Simulation summary

Q: What does spin-polarised G0W0 from HSE06 (with PBEsol+U's spin-orbit coupling added) give for monoclinic Li₃Fe₅O₈ [C2/m, monoclinic] (start: HSE06)?
A: The CBM spin splitting (G0W0+SOC, HSE06 starting point) is 2.87 eV and the HSE06+G0W0+SOC energy of the lowest empty d level relative to the conduction band minimum is 0.00 eV.

Q: What does spin-polarised G0W0 from HSE06 (with PBE+U's spin-orbit coupling added) give for PdF2-type cobalt(II) fluoride?
A: The CBM spin splitting (G0W0+SOC, HSE06 starting point) is 0.00 eV, the HSE06+G0W0 band gap with spin-orbit coupling is 7.32 eV and the HSE06+G0W0+SOC energy of the lowest empty d level relative to the conduction band minimum is 0.00 eV.